DFT results

When CdI2-type FeBr2 (P-3m1) is calculated with rev-vdW-DF2, the unit cell volume (Z = 1) is 72.64 Å³ and the volume per atom is 24.21 Å³.

When Pt2HfSr (#65) is calculated with HSE06, the unit cell volume is 172.6 Å³ and the number of formula units Z is 2.

We ran LDA+U on Cs2UO2Cl4 (dicesium uranyl tetrachloride) (#12) and found that its unit cell volume is 475.9 Å³ and its number of formula units Z is 2.

When full-Heusler AuBa2Sb is calculated with SevenNet-0 (machine-learned potential), the unit cell volume (16 atoms) is 579.1 Å³.

When AsTeSe2 (#1) is calculated with vdW-DF3-opt2, the unit cell volume is 233.8 Å³ and the number of formula units Z is 2.

We ran r²SCAN on Cd3IrK (#221) and found that its unit cell volume is 142.3 Å³ and its number of atoms in the cell is 5.

When Sc2Sr3O5Br2 (#139) is calculated with r2SCAN0, the unit cell volume is 424.1 Å³, the number of atoms in the cell is 24 and the volume per atom is 17.67 Å³.

We ran r2SCAN+rVV10 on NaLaSe2 (R-3m) and found that its unit cell volume (hexagonal axes) is 335.9 Å³ and its number of formula units Z is 3.

When NbTaI8 (#9) is calculated with r2SCAN+D4, the unit cell volume (40 atoms) is 1489 Å³.

We ran r2SCAN-L on CuAl2 (#47) (remark: doubtful: it relaxed to a cell whose proportions differ from the given one's by over 8%) and found that its unit cell volume is 85.14 Å³, its number of formula units Z is 2 and its volume per atom is 14.19 Å³.

When Ru2Co3Mo3 (#25) is calculated with r²SCAN (remark: doubtful), the unit cell volume is 109.3 Å³ and the number of atoms in the cell is 8.

When SnGe2Si7C2 (#8) is calculated with PBEsol, the unit cell volume (24 atoms) is 420.2 Å³.

When Ni2Ir3Fe (#65) is calculated with PBEsol, the unit cell volume (12 atoms) is 148.4 Å³ and the volume per atom is 12.37 Å³.

When Mo3Ru3Co (R3m) is calculated with PBEsol, the unit cell volume (hexagonal axes, 21 atoms) is 290.4 Å³.

When cubic cadmium telluride is calculated with PET-MAD-S 1.6+D3(BJ) (machine-learned potential), the unit cell volume (Z = 4) is 276.1 Å³.

We ran PET-OMAD-S (machine-learned potential) on AlGaIn4As2P4 (#8) and found that its unit cell volume (Z = 2) is 587.3 Å³.